KMnHP3O10 [P-1] by r2SCAN+U -> shear modulus 26.2 GPa, E-modulus 57.1 GPa, Poisson's ratio σ 0.09, density 2.73 g/cm^3, bulk modulus (K) 17.1 GPa, universal elastic anisotropy (AU) 3.2
Co5MgSc2B2 [P4/mbm, tetragonal] by r2SCAN -> ρλ along the worst axis 40.9 ×10⁻¹⁶ Ω m², transport spin polarization 5 %
Mn2Ti3O8 [C2/m] by r2SCAN+U -> VB1–VB2 splitting in the spin channel of the VBM 0.28 eV
Bi2MgHfO6 [P21/c] by r2SCAN -> maximum phonon frequency 659 cm-1, mean phonon frequency 288 cm-1, Debye characteristic temperature from the first moment of the phonon spectrum 552 K, largest phonon band gap 35 cm-1, E_ZPE 53.5 meV atom⁻¹, cV(298 K) 0.288 J/g·K
Co2La5Te [I4/mcm, tetragonal] by r2SCAN -> ρλ along the worst axis 46.4 ×10⁻¹⁶ Ω m², transport spin polarization -9 %
AlGaNP [P3m1, trigonal], +1.5% [0001] uniaxial strain by r2SCAN -> lowest zone-center optical phonon frequency (negative if imaginary) 121.5 cm-1
HfScB4 [P6/mmm, hexagonal] by PBEsol+SOC -> maximum phonon energy 100 meV
GaFe8Nb3 [P3m1, trigonal] by r2SCAN -> elastic constant C11 282 GPa, elastic constant C12 104 GPa, elastic constant C13 93.1 GPa, elastic constant C33 297 GPa, elastic constant C44 66.7 GPa, elastic constant C14 0.8 GPa
U2PaTl2Se6 [C2/m, monoclinic] by r2SCAN+rVV10 -> calculated band gap 0.50 eV
Au(111) in contact with BaO(001) (rock salt structure) by r2SCAN+rVV10 with HSE06 band edges -> electron barrier height 2.64 eV
Zn2AgPt2 [P4/mbm, tetragonal], (100) face, film thickness 3.7 Å by HSE06 -> calculated band gap 0.00 eV
a-Hf-Al-O (cation ratio Hf:Al = 66:34) by r2SCAN+rVV10 (remark: a learned potential made the glass) -> Cahill minimum lattice thermal conductivity at room temperature 1.0 W m-1 K-1, Cahill–Pohl κ_min in the high-temperature limit 1.1 W m-1 K-1, longitudinal sound speed cL 5.12 km/s, transverse elastic wave velocity 2.78 km/s
NpSrAs2 [R-3m, rhombohedral] by r2SCAN+rVV10 -> closest Np–As contact distance 2.91 angstrom, closest Sr–As contact distance 3.16 angstrom
Y6TeO12 [R-3, rhombohedral], antimony substituting for tellurium by r2SCAN with HSE06 band edges (remark: further charges may be stable) -> (−/0) thermodynamic transition level above the valence band edge 1.08 eV, (−/0) thermodynamic transition level below the conduction band edge 3.67 eV
Ni2Ge [P6_3/mmc, hexagonal] by r2SCAN -> Bader volume averaged over Ni sites 10.9 Å^3, Bader volume averaged over Ge sites 12.8 Å^3
AlW2TaC2 [P6_3/mmc, hexagonal] by PET-OMat-S (machine-learned potential) (remark: without LO-TO splitting) -> ω_max(Γ) 639 cm-1